Calculated properties

KAgMgCl4 [No. 11] by HSE06 → computed lowest direct bandgap 4.80 eV, computed SOC-corrected band gap 4.72 eV
Ra2LuSbO6 [No. 225] by r²SCAN → V_zz(Ra) 0.00 ×10²¹ V/m², V_zz(Lu) 0.00 ×10²¹ V/m², V_zz(Sb) 0.00 ×10²¹ V/m², V_zz(O) 8.10 ×10²¹ V/m², quadrupole asymmetry parameter for oxygen 0.00, magnitude of e²qQ/h at the O site 5.01 MHz
MnPt2Ga [P4/mmm] by r²SCAN (remark: not the ground state) → net spin moment 1.08 Bohr magnetons per atom
InPF6 [R-3m] by r²SCAN → V_zz(F) 18.7 ×10²¹ V/m², quadrupole asymmetry parameter for fluorine 0.08
PbSiP2 [No. 122] by r²SCAN → frequency of the lowest Γ-point optical mode (negative values denote imaginary frequencies) 48.54 cm^-1
Li2PdH3 [No. 71], spin-orbit: if heavy by linear response in r²SCAN → electron-phonon mass enhancement parameter λ 0.80
chalcopyrite ZnSiP2 [No. 122], (001) biaxial strain, ε = +1% by SOGGA11 → elastic strain energy 1.166 meV per atom, average in-plane stress (tensile positive) 1.065 GPa
Zr3CoNiPtAl3 [No. 174] by r²SCAN (remark: metallic, and in good metals electrons carry most of the heat) → Pugh's ratio B/G 2.09, longitudinal speed of sound 5.76 km/s, transverse speed of sound 3.11 km/s, Debye sound velocity v_D 3.47 km/s, Debye temperature 407 K, κ_L,min 1.0 W/(m·K)
Zn2SiO4 [No. 121], (101) slab, 4.0 Å thick film by PBEsol → surface electron affinity 4.17 eV
Mg4CoSn [No. 71] by r²SCAN → single-crystal elastic constant C44 36.4 GPa, single-crystal elastic constant C55 11.7 GPa, single-crystal elastic constant C66 5.1 GPa
Mn3O4 [No. 57] by r²SCAN+U → Mn 3d PDOS per atom integrated over occupied states 5.0, VBM-referenced center of mass of the occupied Mn 3d partial DOS -3.48 eV, O 2p PDOS per atom integrated over occupied states 5.1, VBM-referenced center of mass of the occupied O 2p partial DOS -3.83 eV
Sc3Au2Zn [No. 164] by r²SCAN → unscreened free-carrier plasma energy ħω_p 3.63 eV, minimum unscreened plasma energy over polarizations 3.05 eV, lowest-energy plasmon 12.38 eV, plasmonic figure of merit −ε′/ε″ at 633 nm 0.06, α_s (opaque sample) 45 %, visible transmittance T_vis at a film thickness of 10 nm 45 %
TaFe4Cd [No. 216] by PBEsol → density of states within about 0.2 eV of the Fermi energy 0.725 states/eV per atom, near-E_F spin polarization 4.67 %, Hill shear modulus 101.3 GPa, Young's modulus (Voigt–Reuss–Hill average) 261.0 GPa, single-crystal elastic constant C11 322.2 GPa, single-crystal elastic constant C12 146.6 GPa
Sr2ZrTiO6 [No. 87], (110) slab, outermost layer O, subsurface ZrTiO2, from the bulk band edges by HSE06 → E_vac − E_VBM 6.83 eV
rocksalt TiC [No. 225] by r²SCAN → pressure derivative of the highest mode frequency 3.9 cm-1/GPa, Grüneisen constant of the highest-frequency vibration 2.02, minimum phonon Gruneisen parameter with a low-frequency cutoff of 50 cm-1 2.02, bulk modulus of elasticity 263 GPa [experiment: bulk modulus = 242 GPa (cubic, polycrystal, 293 K)]
MnPtCuGa [No. 216] by r²SCAN → DOS at E_F with SOC 0.32 per eV per atom